Calculated properties

LDA run on IrO2 (P42/mnm) finished: unit cell volume = 62.53 Å³, number of formula units Z = 2
PBEsol run on cubic LaY3Al4O12 (Im-3m) finished: unit-cell volume (40 atoms) = 405.2 Å³
r2SCAN+D3(BJ) run on monoclinic ordered ScSbS1.5Te1.5 (P2/m) finished: volume of the unit cell (10 atoms) = 270.9 Å³
r2SCAN run on Mo2RuNiSi2 (P-4m2) finished: cell volume V = 91.20 Å³, number of formula units Z = 1